Calculated properties

| formula | method | unrelaxed separation energy per unit area [J m-2] | interlayer spacing at the contact [Å] | WF of the contact [eV] | change in E$_{vac}$ after adding the 2D layer [eV] |
|---|---|---|---|---|---|
| 1L-PtTe$_{2}$/TiN(100) | r2SCAN+rVV10 | 0.800 | 3.01 | 2.86 | 1.48 |